First-principles data

compound; symmetry; method; result
calcium thiosilicate (Ca2SiS4); P21; DFT-r2SCAN; conventional cell volume (Z = 2) 313.6 Å³
Hg6S2Se3Te; P3m1; DFT (LDA); "unit cell volume 331.0 Å³; number of atoms in the cell 12"
Ca3PI3; I4132; DFT-r2SCAN; unit-cell volume (Z = 8) 1898 Å³
ordered In0.75Ga0.25P; I-43m; DFT (LDA); "unit cell volume 305.3 Å³; number of atoms in the cell 16"
α-MoSi2; I4/mmm; DFT (LDA); "volume of the unit cell 78.32 Å³; number of atoms in the cell 6"
Ba2N6BrCl; Pm; DFT-HSE06; "unit-cell volume (10 atoms) 203.4 Å³; volume per atom 20.34 Å³"
Pd3Ti3GeSi2; P-62m; PET-OMat-S (machine-learned potential); cell volume (9 atoms) 138.3 Å³
Fr3OBr; P63/mmc; DFT-r2SCAN; unit cell volume (Z = 2) 407.2 Å³
ordered In0.5Al0.5N; P3m1; DFT-PBE; "unit cell volume (4 atoms) 53.02 Å³; volume per atom 13.26 Å³"
AlAgPtW; F-43m; SevenNet-l3i5 (machine-learned potential); "conventional cell volume 251.2 Å³; number of atoms in the cell 16"
La2AuCuGe2; P-6m2; HISS+SOC; volume of the unit cell (6 atoms) 137.9 Å³
Ca2FeMoO6; P21/c; r2SCAN+U; "volume of the conventional unit cell 230.4 Å³; number of formula units Z 2"